Computed values

At the DFT-PBEsol level, Pr$_2$SeH$_4$ [R$\bar{3}$m] shows a calculated energy band gap of 0.00 eV.

At the rVV10 level, Zr$_3$Ti [Pmm2] shows a calculated energy band gap of 0.00 eV. In experiments on Ti0.25Zr0.75 (alloy, α (hcp), P63/mmc), the band gap is 0 eV (a metal, no gap).

According to DFT-r2SCAN, Nb$_7$BaO$_9$ [P4/mmm] has a calculated energy band gap of 0.00 eV.

According to SG4, Sc$_2$YLa$_5$O$_{12}$ [P1] has a calculated energy band gap of 4.09 eV.

At the r²SCAN+U level, FeNiY$_2$O$_6$ [P2$_1$/c] shows a calculated energy band gap of 0.00 eV.

At the DFT-HSE06 level, MnBaO$_2$Se [Cmcm] shows a calculated energy band gap of 1.30 eV.

At the DFT-r2SCAN level, Ga$_3$Pt$_4$PdSr$_2$ [P$\bar{4}$m2] shows a calculated energy band gap of 0.00 eV.

At the DFT-HSE06 level, RbCsGeBr$_2$Cl$_2$ [I4mm] shows a calculated energy band gap of 1.84 eV.

According to LAK, In2Al3P4Sb [R3m] has a calculated energy band gap of 1.19 eV.

According to DFT-HSE06, ZnBi$_4$O$_9$ [P2/c] has a calculated energy band gap of 2.38 eV.

At the DFT-HSE06 level, a randomly substituted solid solution of Ga$_{0.117}$Al$_{0.883}$N [P6$_3$mc] shows a calculated energy band gap of 5.25 eV.

At the DFT-r2SCAN level, ReTa$_2$Hf$_4$C$_3$N$_2$ [P6$_3$/mmc] shows a calculated energy band gap of 0.00 eV.

According to evGW0, CdNa$_2$Ge$_2$Se$_6$ [Cc] (at the r2SCAN+rVV10 geometry) has a calculated energy band gap of 3.19 eV.

At the DFT-HSE06 level, Ca3Ni2Si4O14 [C2/c] shows a calculated energy band gap of 2.67 eV.

According to DFT-r2SCAN, AlGaPN [Pmm2] has a calculated energy band gap of 0.00 eV.

According to vdW-DF3-opt1, Sn$_3$Bi$_2$Sb$_6$ [R3m] has a calculated energy band gap of 0.00 eV.